Ga₂Ba₂O₅ [C2/m] was studied in r2SCAN+D3(BJ)-ATM (remark: doubtful), where its direction-averaged hole mass m_h (harmonic mean) equals 1.395 m₀.
Within DFT (r2SCAN), AlFeTi [P3̄m1] (remark: the magnetic order is undecided) is found to have a magnetic moment of 0.00 μ_B/atom.
ZnCoSc [Imma] was studied in PBEsol+DMFT, where its maximum dynamically screened moment of a d shell in the paramagnetic state equals 0.186 μB, its highest instantaneous on-site magnetic moment of the d electrons equals 1.419 μB and its quasiparticle mass renormalization equals 1.265.
TaHfScO₆ [P4₂nm] was studied in DFT (r2SCAN) (remark: signs depend on the cell's orientation), where its electrooptic constant r51 equals -0.79 pm/V, its electrooptic constant r13 equals -0.65 pm/V and its electrooptic constant r33 equals -0.12 pm/V.
Within DFT (r2SCAN), Cs3Pb2P7O21 [P-1] is found to have an energy above the convex hull of 0.0 meV atom⁻¹, an atomization energy per atom of 5.07 eV/atom, a crystallographic density D_x of 4.18 g/cm3 and a spin-orbit-corrected formation energy per atom of -2.288 eV/atom.
Within DFT (r2SCAN), YSiO [R-3m] is found to have an absolute value of eQV_zz/h at the oxygen nucleus of 0.498 MHz and a position of the highest-frequency peak in the oxygen NQR spectrum of 0.149 MHz.
TiRhSbO₆ [P312] was studied in DFT (r2SCAN), where its magnetic moment equals 0.00 μ_B/atom.
Within DFT (r2SCAN), strontium hexahydroxocuprate(II) (Sr₂Cu(OH)₆) [P2₁/c] is found to have a computed E_gap of 1.97 eV.